Calculated properties

[r²SCAN] Ni4Ca4Ge3 in Cmcm, no. 63, (001) surface plane, outermost layer Ca, subsurface Ni and, on the other side, outermost layer CaGe, subsurface Ca: average surface formation energy = 1.01 J m-2, average tensile surface stress (τ_11 + τ_22)/2 = 1.2 N/m
[r²SCAN] La4ZnIn3 in P4/mmm, (001) surface, ending in La over Zn and, on the other side, ending in In over La, In, La and In: average surface formation energy = 1.09 J m-2, average tensile surface stress (τ_11 + τ_22)/2 = 0.4 N/m
[r²SCAN] BiGaPt2Zr2 in I-42d, no. 122, (001) surface plane, outermost layer 2 Pt, subsurface Zr2GaBi and, on the other side, outermost layer Zr2GaBi, subsurface 2 Pt: average surface formation energy = 1.90 J m-2, average tensile surface stress (τ_11 + τ_22)/2 = 2.0 N/m
[r²SCAN] Al10Cr2Ca in P4/nmm, no. 129, (110) surface plane, outermost layer Al, subsurface Al and 2 Al and, on the other side, outermost layer CaAl4, subsurface Al and Al: average surface formation energy = 1.08 J m-2, average tensile surface stress (τ_11 + τ_22)/2 = 1.0 N/m
[r²SCAN] Zn2Zr3Y2 in R3m, no. 160, (10-11) surface plane, outermost layer a half-occupied layer of Zr, subsurface Y and, on the other side, outermost layer a half-occupied layer of Zr, subsurface Zn and Y: average surface formation energy = 1.57 J m-2, average tensile surface stress (τ_11 + τ_22)/2 = 1.5 N/m
[r²SCAN] Zr2HfN in Cmc2_1, no. 36, (021) surface plane, outermost layer a half-occupied layer of Zr, subsurface Zr and Zr and, on the other side, outermost layer a half-occupied layer of Zr, subsurface Hf: average surface formation energy = 2.23 J m-2, average tensile surface stress (τ_11 + τ_22)/2 = 2.1 N/m
[r²SCAN] Y4GeN3 in P6_3/mmc, no. 194, (0001) surface plane, outermost layer Y, subsurface N and, on the other side, outermost layer Ge, subsurface Y: average surface formation energy = 2.32 J m-2, average tensile surface stress (τ_11 + τ_22)/2 = 2.2 N/m
[r²SCAN] AlW2TiC2 in P6_3/mmc, no. 194, (10-11) surface plane, outermost layer Al (out of AlC), subsurface W, W, C (out of AlC), Ti, C, AlC and W and, on the other side, outermost layer W, subsurface C, Al (out of AlC), W, Ti, W, C (out of AlC) and C: average surface formation energy = 2.27 J m-2, average tensile surface stress (τ_11 + τ_22)/2 = 2.7 N/m
[r²SCAN] Ba2CaOsO6 in Fm-3m, (100) surface, ending in O over 2 Ba and, on the other side, ending in CaOsO4 over O: average surface formation energy = 1.09 J m-2, average tensile surface stress (τ_11 + τ_22)/2 = 1.3 N/m
[r²SCAN] beta-nickel monoaluminide, (100) surface plane, outermost layer Al, subsurface Ni and, on the other side, outermost layer Ni, subsurface Al: average surface formation energy = 2.60 J m-2, average tensile surface stress (τ_11 + τ_22)/2 = 2.2 N/m
[r2SCAN+rVV10] NiS6F2 in C2/m, (111) surface, ending in F (out of SF) over Ni, F (out of SF) and S and, on the other side, ending in S over S, S (out of SF), S (out of SF) and S: average surface formation energy = 0.41 J m-2, energy of the lowest unoccupied surface state below the CBM = 0.51 eV, average tensile surface stress (τ_11 + τ_22)/2 = 0.1 N/m
[r²SCAN] IrLa4O7 in C2/m, no. 12, (30-2) surface plane, outermost layer LaO3 (out of La2IrO7), subsurface La, La2IrO5 (out of La2IrO7) and La and, on the other side, outermost layer 2 O (out of La2IrO7), subsurface La, LaIrO4 (out of La2IrO7) and La: average surface formation energy = 0.99 J m-2, average tensile surface stress (τ_11 + τ_22)/2 = 1.7 N/m